{"compound": "Pd4GaSn", "space_group": "Pnma", "method": "DFT-r2SCAN", "E above hull [meV atom⁻¹]": 20, "cohesive energy Ec [eV atom⁻¹]": 4.32, "DOS at EF [per eV per atom]": 0.33, "bare electronic specific heat coefficient γ [mJ/(mol K²)]": 4.62, "theoretical density [g/cc]": 10.6, "formation energy with SOC [eV atom⁻¹]": -0.561}
{"compound": "Y4RuGa12", "space_group": "Im-3m", "method": "DFT-r2SCAN", "E above hull [meV atom⁻¹]": 30, "cohesive energy Ec [eV atom⁻¹]": 3.96, "DOS at EF [per eV per atom]": 0.43, "bare electronic specific heat coefficient γ [mJ/(mol K²)]": 17.3, "theoretical density [g/cc]": 6.83}
{"compound": "Mn-Ni-Sn compound MnNiSn", "space_group": "F-43m", "method": "DFT-r2SCAN", "E above hull [meV atom⁻¹]": 0.0, "cohesive energy Ec [eV atom⁻¹]": 3.91, "DOS at EF [per eV per atom]": 0.60, "bare electronic specific heat coefficient γ [mJ/(mol K²)]": 4.23, "theoretical density [g/cc]": 7.52, "formation energy with SOC [eV atom⁻¹]": -0.199}
{"compound": "Sc-Pd-Sn compound ScPdSn2", "space_group": "P4/mmm", "method": "DFT-r2SCAN", "E above hull [meV atom⁻¹]": 121, "cohesive energy Ec [eV atom⁻¹]": 4.20, "DOS at EF [per eV per atom]": 0.47, "bare electronic specific heat coefficient γ [mJ/(mol K²)]": 4.44, "theoretical density [g/cc]": 8.00, "formation energy with SOC [eV atom⁻¹]": -0.534}
{"compound": "Ag-In-Ga compound Ag6InGa2", "space_group": "P-1", "method": "DFT-r2SCAN", "E above hull [meV atom⁻¹]": 43, "cohesive energy Ec [eV atom⁻¹]": 2.80, "DOS at EF [per eV per atom]": 0.22, "bare electronic specific heat coefficient γ [mJ/(mol K²)]": 4.77, "theoretical density [g/cc]": 9.29}
{"compound": "Ti20Si12C", "space_group": "P2/m", "method": "DFT-r2SCAN", "E above hull [meV atom⁻¹]": 1, "cohesive energy Ec [eV atom⁻¹]": 5.60, "DOS at EF [per eV per atom]": 0.54, "bare electronic specific heat coefficient γ [mJ/(mol K²)]": 41.6, "theoretical density [g/cc]": 4.42}
{"compound": "Cu7Zn4Ge", "space_group": "P-1", "method": "DFT-r2SCAN", "E above hull [meV atom⁻¹]": 39, "cohesive energy Ec [eV atom⁻¹]": 3.13, "DOS at EF [per eV per atom]": 0.24, "bare electronic specific heat coefficient γ [mJ/(mol K²)]": 6.7, "theoretical density [g/cc]": 8.67}
{"compound": "LaZnSbS", "space_group": "R-3m", "method": "r2SCAN+rVV10", "E above hull [meV atom⁻¹]": 66, "cohesive energy Ec [eV atom⁻¹]": 4.27, "DOS at EF [per eV per atom]": 0.011, "bare electronic specific heat coefficient γ [mJ/(mol K²)]": 0.12, "theoretical density [g/cc]": 5.59, "formation energy with SOC [eV atom⁻¹]": -1.319}
{"compound": "platinum cadmium germanide (Pt5CdGe)", "space_group": "P4/mmm", "method": "DFT-r2SCAN", "E above hull [meV atom⁻¹]": 8, "cohesive energy Ec [eV atom⁻¹]": 5.09, "DOS at EF [per eV per atom]": 0.62, "bare electronic specific heat coefficient γ [mJ/(mol K²)]": 10.15, "theoretical density [g/cc]": 16.86, "formation energy with SOC [eV atom⁻¹]": -0.288}
{"compound": "Rh-Sn compound RhSn", "space_group": "Pnma", "method": "DFT-r2SCAN", "E above hull [meV atom⁻¹]": 0.0, "cohesive energy Ec [eV atom⁻¹]": 4.84, "DOS at EF [per eV per atom]": 0.39, "bare electronic specific heat coefficient γ [mJ/(mol K²)]": 1.84, "theoretical density [g/cc]": 9.81, "formation energy with SOC [eV atom⁻¹]": -0.484}
{"compound": "La2Ir", "space_group": "P-3m1", "method": "r2SCAN+rVV10", "E above hull [meV atom⁻¹]": 53, "cohesive energy Ec [eV atom⁻¹]": 5.94, "DOS at EF [per eV per atom]": 0.80, "bare electronic specific heat coefficient γ [mJ/(mol K²)]": 5.67, "theoretical density [g/cc]": 7.55, "formation energy with SOC [eV atom⁻¹]": -0.562}
{"compound": "C12H4CoS12", "space_group": "P-1", "method": "r2SCAN+rVV10", "E above hull [meV atom⁻¹]": 285, "cohesive energy Ec [eV atom⁻¹]": 4.77, "DOS at EF [per eV per atom]": 0.07, "bare electronic specific heat coefficient γ [mJ/(mol K²)]": 4.9, "theoretical density [g/cc]": 2.27}
{"compound": "thallium fluoride (Tl2F5)", "space_group": "C2/c", "method": "DFT-r2SCAN", "E above hull [meV atom⁻¹]": 69, "cohesive energy Ec [eV atom⁻¹]": 3.18, "DOS at EF [per eV per atom]": 0.17, "bare electronic specific heat coefficient γ [mJ/(mol K²)]": 2.73, "theoretical density [g/cc]": 8.60, "formation energy with SOC [eV atom⁻¹]": -1.912}
{"compound": "YPdPtAl", "space_group": "P-3m1", "method": "DFT-r2SCAN", "E above hull [meV atom⁻¹]": 26, "cohesive energy Ec [eV atom⁻¹]": 5.50, "DOS at EF [per eV per atom]": 0.51, "bare electronic specific heat coefficient γ [mJ/(mol K²)]": 4.80, "theoretical density [g/cc]": 9.27, "formation energy with SOC [eV atom⁻¹]": -1.109}
{"compound": "Co-Zn compound Co2Zn", "space_group": "I4/mmm", "method": "DFT-r2SCAN", "E above hull [meV atom⁻¹]": 50, "cohesive energy Ec [eV atom⁻¹]": 3.63, "DOS at EF [per eV per atom]": 0.52, "bare electronic specific heat coefficient γ [mJ/(mol K²)]": 3.69, "theoretical density [g/cc]": 8.77}
{"compound": "Mg-Zr-Rh-Ga compound Mg2ZrRh4Ga", "space_group": "P4/mmm", "method": "DFT-r2SCAN", "E above hull [meV atom⁻¹]": 0.0, "cohesive energy Ec [eV atom⁻¹]": 5.02, "DOS at EF [per eV per atom]": 0.23, "bare electronic specific heat coefficient γ [mJ/(mol K²)]": 4.32, "theoretical density [g/cc]": 8.61}